Compound & Space group & Case & Functional & Remark & Result \\
\hline
RbNaTiO₃ & No. 15 & - & r²SCAN shifted to the HSE06 gap & - & threshold energy for direct absorption of 1 per micrometer 5.39 eV; calculated onset energy in excess of the band gap E_g 0.07 eV; threshold energy for direct absorption of 10 per micrometer 5.55 eV; linear absorption coefficient (direct transitions, 589 nm) 0.00 per μm; theoretical maximum power conversion efficiency of a 0.5 μm thick solar cell from direct absorption 0.0 % \\
Ni₃Co₄Ag & No. 8 & - & PET-OMat-S (machine-learned potential) & - & formation energy from the elements 0.14 eV/atom \\
DyRhSn & No. 189 & - & DFT-r2SCAN & 4f levels left out & bandgap calculated with spin–orbit coupling (SOC) 0.00 eV \\
cubic perovskite CsEuCl₃ & - & - & r²SCAN+rVV10 & - & net spin moment 1.40 μB/atom \\
Ba₃Pt₂Zn₃ & No. 63 & - & DFT-r2SCAN & - & n(Ba 5p) per atom summed over filled states 6.0; Ba 5p-band center vs. E_F (occupied states) -13.99 eV; n(Pt 5d) per atom summed over filled states 9.5; Pt 5d-band center vs. E_F (occupied states) -2.95 eV; n(Zn 3d) per atom summed over filled states 10; Zn 3d-band center vs. E_F (occupied states) -7.45 eV \\
Cr₃GeC & No. 63 & - & DFT-r2SCAN & - & average volume per atom 11.8 Å³ per atom \\
Bi2In4S9 & P-3c1 & Mg on In's site, site 4d at 1/3 2/3 0.32 & r²SCAN with HSE06 band edges & further charges may be stable & (+/-) thermodynamic transition level above the valence band edge 0.12 eV; (+/-) thermodynamic transition level below the conduction band edge 1.83 eV \\
EuBi₂S₄ & No. 62 & - & DFT-r2SCAN & - & net magnetization 0.47 T \\
TlBa₆Lu₂Ta₃O₁₈ & No. 147 & - & DFT-HSE06 & - & bandgap calculated with spin–orbit coupling (SOC) 4.80 eV \\
amorphous GeSbTeSe (atomic ratio Ge:Sb:Te:Se = 20:15:37:28) & - & - & r²SCAN+rVV10 & a learned potential made the glass & density ρ 5.18 g/cm3 \\
SnGe₃Se₃Te & No. 6 & - & DFT (LDA) & - & hole effective mass (harmonic mean over directions) 0.358 m_e \\
LaGe & No. 63 & (100) surface, 9.1 Å thick film & PET-OMat-S (machine-learned potential) & - & surface energy σ 0.98 J m-2 \\